Simulation summary

Crystal	Space group	Case	Method	Remark	Result
K2BaZn2O4	C2/m	-	DFT-r2SCAN	-	energy above hull 49 meV/atom; cohesive energy 3.79 eV/atom; density 4.20 g/cm³
GaCa3As3	Pnma, No. 62	-	DFT-r2SCAN	-	band centre from the valence band top (filled shells, As 4p) -1.98 eV
CuAu-ordered AlGaAs2	-	-	DFT-r2SCAN	-	Frohlich binding (hole) 9 meV; Frohlich binding (electron) 5 meV
Mo2W3V2	C2/m, No. 12	-	DFT-r2SCAN	-	electrons per atom (filled shells, V 3d) 3.9; band centre from the Fermi level (filled shells, V 3d) -1.67 eV; electrons per atom (filled shells, W 5d) 4.9; band centre from the Fermi level (filled shells, W 5d) -2.80 eV; electrons per atom (filled shells, Mo 4d) 5.3; band centre from the Fermi level (filled shells, Mo 4d) -2.51 eV
AlNpF6	Fm-3m	-	r2SCAN+U	-	magnetisation 0.33 T
cubic InSb(110)/tetragonal CdZnTe2(112) [zincblende (110)] heterojunction, lattice match 2	-	-	r2SCAN+rVV10	not checked against measurements	valence offset (film less substrate) 0.58 eV; conduction offset (film less substrate) -0.65 eV
Ag2BeSnSe4	I-42m	Ag on Sn's site	the study of a defect in DD-RSH-CAM (with r2SCAN+rVV10's lattice and size correction)	-	defect's acceptor level by DD-RSH-CAM, above the valence-band top 0.63 eV; defect's deepest level by DD-RSH-CAM, from the nearer band edge 0.34 eV
Ti2Y2O7	C2/m, No. 12	-	DFT-r2SCAN	-	field gradient Vzz (Y) 5.83 ×10²¹ V/m²; field gradient's asymmetry (Y) 0.95; field gradient Vzz (Ti) 3.07 ×10²¹ V/m²; field gradient's asymmetry (Ti) 0.33; quadrupole coupling size (Ti) 18.4 MHz; highest NQR line (Ti) 3.89 MHz
Au2TlSb	R-3m, No. 166	-	DFT-PBEsol	-	bulk modulus 68 GPa
GaAgHf4N2	P-6m2, No. 187	-	DFT-r2SCAN	-	resistivity from phonons at 300 K (in the basal plane) 29.03 μΩ cm; resistivity from phonons at 300 K (along c) 68.61 μΩ cm; electrons' mean free path at 300 K 5.582 nm
HgIrS4	P2/m, No. 10	-	DFT-r2SCAN	-	volume 19.7 Å³ per atom
V4P3	Cmcm, No. 63	P–V exchange defect, charge: 0	DFT-r2SCAN	-	energy to exchange two nearby atoms 4.91 eV